First-principles data

Task: estimate the r2SCAN+rVV10 result for Cs7BaSiAs7S16 in P1.
Answer: unit-cell volume 955.5 Å³ and number of atoms in the cell 32

Task: estimate the r2SCAN result for Co3Cu in Immm.
Answer: unit-cell volume (Z = 2) 88.20 Å³

Task: estimate the PET-OMAD-S (machine-learned potential) result for body-centered tetragonal zinc(II) oxide.
Answer: unit-cell volume 98.79 Å³ and number of formula units Z 4

Q: What does rev-vdW-DF2 give for zirconium(IV) chloride in P2/c?
A: The unit-cell volume is 271.2 Å³, the number of formula units Z is 2 and the volume per atom is 27.12 Å³.

Q: What does PBEsol give for orthorhombic MnAl6?
A: The unit-cell volume is 420.3 Å³ and the number of atoms in the cell is 28.

Task: estimate the PBEsol result for NaCl-type scandium monobismuthide.
Answer: unit-cell volume (8 atoms) 209.7 Å³ and volume per atom 26.21 Å³

Task: estimate the r2SCAN result for BaLu2ZnO5 in Pnma.
Answer: unit-cell volume (Z = 4) 477.4 Å³

Q: What does r2SCAN give for Zn3MoO5 in P1?
A: The unit-cell volume (Z = 7) is 723.9 Å³.

Task: estimate the HSE06+D3 result for germanium diarsenide in Pbam.
Answer: unit-cell volume 531.4 Å³ and number of formula units Z 8

Task: estimate the PBE result for KSbS2 in R-3m.
Answer: unit-cell volume (hexagonal axes, 12 atoms) 319.8 Å³ and volume per atom 26.65 Å³

Task: estimate the PET-OMAD-S (machine-learned potential) result for Cd2SSe in P63mc.
Answer: unit-cell volume (8 atoms) 211.1 Å³

Q: What does r2SCAN give for Cs2SiB4O9 in C2?
A: The unit-cell volume is 454.4 Å³ and the number of formula units Z is 2.